We ran HSE12 on orthorhombic Sc3InN4 (space group No. 47) (-2.4% biaxial strain in the (010) plane) and found that its calculated smallest valence-to-conduction band gap at the same k-point is 2.207 eV.
When tetragonal Al2SnSe (space group No. 122) is calculated with DFT (r2SCAN), the calculated smallest valence-to-conduction band gap at the same k-point is 1.389 eV.
We ran r2SCAN+D3(BJ) on monoclinic GeSnS2Se2 (space group No. 8) and found that its calculated smallest valence-to-conduction band gap at the same k-point is 0.803 eV.
When MgHg2Te3 (space group Imm2) is calculated with LDA (VWN) (remark: doubtful: the gap is so narrow that the bands may be crossed or inverted), the calculated smallest valence-to-conduction band gap at the same k-point is 0.033 eV.
When wurtzite ZnS (space group P63mc) (+2.25% shear strain between [0001] and [11-20]) is calculated with PBEsol+D3(BJ), the calculated smallest valence-to-conduction band gap at the same k-point is 1.993 eV. Measurements on unstrained ZnS (2H, P63mc) find a band gap of 3.91 eV (2 K, gap at Gamma).
When a (010)-oriented monoclinic NaHClBr surface (space group No. 8) (4.4 Å film) is calculated with hybrid DFT (HSE06), the calculated smallest valence-to-conduction band gap at the same k-point is 5.889 eV.
We ran hybrid DFT (HSE06) on tetragonal Cs2NbO3F (space group No. 107) (on the lattice of Rb2NbO3F) and found that its calculated smallest valence-to-conduction band gap at the same k-point is 3.889 eV.
We ran HSE06+D3 on rhombohedral TiSn2S3Se3 (space group No. 146) (-2% uniaxial strain along [11-20]) and found that its calculated smallest valence-to-conduction band gap at the same k-point is 1.217 eV, its strain energy is 3.188 meV atom⁻¹ and its σ (uniaxial, tension positive) is -2.021 GPa.
We ran DSH on monoclinic Rb2InSbTe4 (space group No. 10) (on the lattice of Rb2YSbTe4) and found that its calculated smallest valence-to-conduction band gap at the same k-point is 1.617 eV.
When Ag5FI4 (space group I4/mmm) is calculated with B3LYP, the calculated smallest valence-to-conduction band gap at the same k-point is 2.272 eV.
We ran DFT (r2SCAN) on Cs2MgZnAg2S4 (space group C222) and found that its calculated smallest valence-to-conduction band gap at the same k-point is 2.668 eV.
We ran DFT-PBEsol on CdS (space group R3m) and found that its calculated smallest valence-to-conduction band gap at the same k-point is 1.036 eV. In experiments on CdS (hexagonal, P63mc), the band gap is 2.42 eV.